According to DFT-LDA, InGaS2 (R3m) (-2% biaxial strain in the (0001) plane) has a strain energy of 7.381 meV atom⁻¹ and a direction-averaged in-plane stress σ_ip (positive for tension) of -2.604 GPa.
According to r2SCAN-L, wurtzite GaN (P63mc) (+6.75% shear strain between [1-100] and [11-20]) has a strain energy of 16.74 meV atom⁻¹ and a shear stress of 7.234 GPa.
According to GGA-PBEsol, MgZnO2 (P4/mmm, No. 123) ([110] axis strained uniaxially by +3%) has a strain energy of 4.577 meV atom⁻¹ and a uniaxial tensile stress (negative in compression) of 5.045 GPa.
According to r²SCAN, monoclinic Ag2CO3 ([001] axis strained uniaxially by -1%) has a strain energy of 0.189 meV atom⁻¹ and a uniaxial tensile stress (negative in compression) of -0.363 GPa.
At the r²SCAN level, scheelite HfGeO4 ([100] axis strained uniaxially by +2.4%) shows a strain energy of 6.114 meV atom⁻¹ and a uniaxial tensile stress (negative in compression) of 7.963 GPa.
According to PET-OMat-S (machine-learned potential), LaAuGa6 (P4/mmm, No. 123) ((100) plane strained biaxially by -1%) has a strain energy of 1.111 meV atom⁻¹ and a direction-averaged in-plane stress σ_ip (positive for tension) of -0.897 GPa.
At the PET-MAD-S 1.6 (machine-learned potential) level, Pb7SnSe8 (Fm-3m, No. 225) ((001) plane strained biaxially by -1%) shows a strain energy of 2.266 meV atom⁻¹ and a direction-averaged in-plane stress σ_ip (positive for tension) of -1.295 GPa.
At the DFT-LDA level, WTe2 (R3m, No. 160) ((0001) plane strained biaxially by +3%) shows a strain energy of 20.73 meV atom⁻¹ and a direction-averaged in-plane stress σ_ip (positive for tension) of 4.470 GPa.
According to EAM (force field), Ti2TaMo3 (Cmmm, No. 65) (+2% strain along the [100] axis, no transverse cell relaxation) has a strain energy of 6.243 meV atom⁻¹ and a uniaxial tensile stress (negative in compression) of 5.952 GPa.
At the rVV10 level, 2H-WSe2 (P63/mmc, No. 194) (shear strain of +4.5% between the [1-100] and [11-20] directions) shows a strain energy of 9.334 meV atom⁻¹ and a shear stress of 3.102 GPa.
At the PET-MAD-S 1.6+D3(BJ) (machine-learned potential) level, Sc2AlN3 (Immm, No. 71) ([001] axis strained uniaxially by -1.5%) shows a strain energy of 3.345 meV atom⁻¹ and a uniaxial tensile stress (negative in compression) of -7.141 GPa.
According to MACE-MPA-0 (machine-learned potential), InBiTa2O8 (P-1, No. 2) ((001) plane strained biaxially by -0.8%) has a strain energy of 1.079 meV atom⁻¹ and a direction-averaged in-plane stress σ_ip (positive for tension) of -1.658 GPa.
According to PET-OMAD-S (machine-learned potential), In4AlP2Sb3 (C2) (+1.8% shear strain between [001] and [010]) has a strain energy of 0.962 meV atom⁻¹ and a shear stress of 0.574 GPa.
According to GGA-PBEsol, C13H11Br2N2Sb (Cm) (+2% biaxial strain in the (001) plane, other dimensions held) has a strain energy of 0.461 meV atom⁻¹ and a direction-averaged in-plane stress σ_ip (positive for tension) of 0.245 GPa.
At the GGA-PBEsol level, Rb2HgO2 (I4/mmm, No. 139) ((110) plane strained biaxially by -1%) shows a strain energy of 1.324 meV atom⁻¹ and a direction-averaged in-plane stress σ_ip (positive for tension) of -0.795 GPa.
At the DFT-LDA level, SnCdTe2 (P3m1) (+3% biaxial strain in the (0001) plane) shows a strain energy of 9.897 meV atom⁻¹ and a direction-averaged in-plane stress σ_ip (positive for tension) of 1.521 GPa.